DFT results

At the r2SCAN level, Ba3Y2P4 (space group P21/m) shows a magnetic moment per atom of 0.00 μB/atom.

According to r2SCAN, V_Si^0 in GeSi3 (space group P-4m2, No. 115) (Wyckoff site 2g, x = 0, y = 0.5, z = 0.25, silicon-rich environment) has an energy of formation with atoms fixed at their unrelaxed positions of 3.81 eV.

According to r2SCAN, Rh2Pt6Zn (space group P42/mnm) has a Drude plasma frequency of 5.07 eV, a Fermi-surface rms average of vF of 3.78 ×10⁵ m/s, a λ × ρ0 of 7.87 ×10⁻¹⁶ Ω m², an ωp,min of 4.98 eV, a maximum plasma energy ħω_p of 5.12 eV and a resistivity scaling figure of merit ρλ for the best axis of 7.62 ×10⁻¹⁶ Ω m².

According to r2SCAN, IrInMg2O6 (space group R3, No. 146) has a dNN(Ir–O) of 1.97 Å, a dNN(Mg–O) of 2.01 Å and a dNN(In–O) of 2.10 Å.

According to PET-MAD-S 1.6 (machine-learned potential), SnGeAs2 (space group I-42d) (remark: doubtful: it relaxed to a cell whose proportions differ from the given one's by over 8%; without LO-TO splitting) has an ω_max(Γ) of 252 cm⁻¹.

At the HSE06 level, Pb_In in GaIn2P2Sb (space group I-4m2, No. 119) (1 of 10 replaced) shows a calculated largest energy gap near the Fermi level of 0.255 eV and a calculated occupied-unoccupied gap of 0.000 eV.

At the r²SCAN+rVV10 level, LuSI (space group Pmmn, No. 59) shows a shear modulus G of 17.4 GPa, a Young modulus of 41.9 GPa, a negative ratio of transverse to axial strain of 0.20, a volumetric mass density of 5.75 g/cm^3, a bulk modulus of 16.2 GPa and a universal elastic anisotropy index of 3.0. Experimentally, LuSI (hexagonal) has a density of 5.7 g/cm³ (X-ray density).

At the HSE06 + SOC level, InSiSe3 (space group P-31m, No. 162) shows a conductivity-to-relaxation-time ratio (undoped, a direction, 900 K) of 0.00041 ×10¹⁸ per Ω m s and a ratio of c-axis electrical conductivity to relaxation time at 900 K without doping of 0.00038 ×10¹⁸ per Ω m s.

At the r²SCAN+rVV10 level, YLuBa3S6 (space group R-3c, No. 167) shows an electron effective mass for density of states calculations of 5.0 mₑ, a NC (300 K) of 2.8e+20 cm^-3, an energy separation between the two lowest conduction bands of 0.21 eV, an effective mass (holes) of 2.2 mₑ, a density of states effective mass of holes of 4.0 mₑ and an effective density of states in the valence band at 300 K of 2e+20 cm^-3.

According to r2SCAN, SrCaC2O6(100) (space group Pmc21, No. 26) (top layer O, then CaCO, from the bulk band edges) has a surface EA of 1.43 eV.

At the r2SCAN level, LaSc2MgPt2 (space group P-3m1) shows a C11 of 124 GPa, a C12 of 87.7 GPa, a C13 of 44.7 GPa, a C33 of 97.2 GPa, a C44 of 24.9 GPa and a C14 of -6.4 GPa.

According to HSE06, As on Al's site in amorphous Al2O3 (remark: this method missed its lab check; a learned potential made the glass) has a spread (1σ) across sites of the vertical defect level above Ev for charge +2 to +1 of 0.33 eV, a spread (1σ) across sites of the vertical defect level above Ev for charge +1 to +2 of 0.59 eV, a spread (1σ) across sites of the vertical defect level above Ev for charge +1 to 0 of 0.51 eV and a spread (1σ) across sites of the vertical defect level above Ev for charge -1 to 0 of 0.66 eV.

According to EAM (force field), PtCu2Ni3 (space group C2/m, No. 12) has a bulk elastic modulus of 185 GPa.

At the r²SCAN+U level, V5MgO10 (space group P1, No. 1) shows an effective density of states in the valence band at 300 K of 1.6e+20 cm^-3, a splitting between the top valence band and the next same-spin band of 0.13 eV and an energy distance to the opposite-spin VBM of 2.22 eV.

At the r²SCAN with HSE06 band edges level, Cu_Ba in CuBaSeF (space group P4/nmm, No. 129) shows an unpaired electron count at charge -1 of 0.00, an unpaired electron count at charge -2 of 1 and an unpaired electron count at charge -3 of 0.00.

At the r2SCAN level, V2NiCuO7 (space group Cc, No. 9) shows a calculated bandgap of 0.94 eV.